Calculated properties

Nb2CP (P63/mmc), (0001) surface, ending in half a plane of P over Nb; DFT (r2SCAN); out-of-plane displacement of outer phosphorus atoms (positive away from the slab centre): -0.04 Å
Cu3SbTe4 (I-42m), (112) surface; DFT (r2SCAN); surface energy per unit area: 0.29 J m⁻²
Na2TlBiCl6 (R3); r2SCAN+rVV10; formation enthalpy: -1.59 eV per atom
Ba2HfTe4 (P21/m); hybrid DFT (HSE06); calculated band gap: 2.09 eV
rhombohedral Zr4C3N (R-3m); DFT (r2SCAN); optical dielectric constant (real part, 633 nm): 8.1; optical dielectric constant (imaginary part, 633 nm): 6.5
hexagonal yttrium cobalt indium germanide (Y3CoIn3Ge2) (P-62m); DFT (r2SCAN); magnetic moment: 0.00 μB per atom
rhombohedral AgNO3 (R-3c); hybrid DFT (HSE06); calculated direct gap Eg,dir: 3.126 eV
hexagonal BaTiO3; r2SCANh; magnetic moment: 0.00 μB per atom
triclinic MgCrSF5 (P-1); r2SCAN+U; distance to the convex hull: 186 meV/atom; volumetric mass density: 3.11 g cm⁻³
BaSrCoNiO6 (F-43m); DFT (PBEsol); formation enthalpy: -1.67 eV per atom
amorphous (Sn0.71Hf0.29)O2; r2SCAN with HSE06's shift (remark: a learned potential made the glass); refractive index at 633 nm: 2.061
orthorhombic intermetallic CaPdGa3 (Cmcm); DFT (r2SCAN); D(EF): 0.24 per eV per atom
hexagonal lithium arsenide (Li3As) (P63/mmc); DFT (r2SCAN); conduction-band effective mass: 0.31 m_e
tetragonal silver cadmium aluminum telluride (AgCd2AlTe4) (I-42m); r2SCAN+rVV10 and r2SCAN (remark: signs depend on the cell's orientation); piezoelectric coefficient d14: -7.0 pC/N; piezoelectric coefficient d36: -3.0 pC/N
tetragonal copper magnesium indium selenide (CuMg2InSe4) (I-42m), temperature: 600, bands: hse06, carriers: electrons, doping: 19; perturbation theory (r2SCAN); high-frequency dielectric constant used as input to AMSET: 6.4
Ba8Bi5Sb (I-4); r2SCAN+rVV10; stiffness matrix element C11: 56.9 GPa; stiffness matrix element C12: 14.6 GPa; stiffness matrix element C13: 14.6 GPa; stiffness matrix element C33: 55.6 GPa; stiffness matrix element C44: 10.4 GPa; stiffness matrix element C66: 11.7 GPa
orthorhombic calcium indium phosphide (Ca3InP3) (Pnma), (001) facet, top layer Ca, then Ca and P; DFT (r2SCAN); E_CBM − ESS (lowest unoccupied surface state): 0.14 eV; mean in-plane tensile surface stress: -0.8 N/m
C6H6ClCuNO3 (P-1); r2SCAN+rVV10; average volume per atom: 10.0 A^3/atom
monoclinic W6O15N (Pm), wavelength: 555, thickness: 200; DFT (r2SCAN); CIELAB red–green component: 25; b* component in CIE L*a*b* color space: 24; C*: 34; planar-surface αs: 58 %; visible light transmittance of a film 200 nm thick: 8 %; hyperbolic window width ΔE: 0.49 eV
monoclinic intermetallic Au5Ga2Sn2 (C2/m); DFT (r2SCAN); number of electrons in occupied 5s states per Sn atom: 1.7; mean energy of the filled tin 5s states measured from the Fermi level: -6.93 eV; number of electrons in occupied 5p states per Sn atom: 2.5; mean energy of the filled tin 5p states measured from the Fermi level: -3.62 eV
orthorhombic barium strontium magnesium phosphide (BaSrMgP2) (Cmc21), 300 K; r2SCAN+rVV10; intragrain lattice thermal conductivity along a for a grain size of 100 nm: 3.0 W/(m·K); lattice thermal conductivity κL of an individual 100 nm crystallite along the b axis: 1.3 W/(m·K); c-axis lattice thermal conductivity of a single 100 nm grain: 2.1 W/(m·K)
monoclinic ruthenium germanide (RuGe2) (C2/m), -0.5% [100] uniaxial strain; r2SCAN+rVV10; electronic DOS in a window of about ±0.2 eV centered on the Fermi energy: 0.187 states/eV per atom; strain energy per atom: 0.388 meV/atom; tension-positive uniaxial stress: -1.559 GPa
tetragonal cesium strontium calcium arsenide (Cs2SrCaAs2) (P-4m2); r2SCAN+rVV10; arsenic electric field gradient (Vzz): -4.46 ×10²¹ V/m²; EFG asymmetry (As): 0.09; magnitude of the As quadrupole coupling constant: 33.6 MHz; highest-frequency As NQR line: 16.8 MHz
monoclinic scandium indium aluminum nitride (Sc3In3Al2N8) (P2/m), -2% [010] uniaxial strain; DFT (r2SCAN); longest Al bond length in the first coordination shell: 2.235 Å; average transverse strain: 0.502 %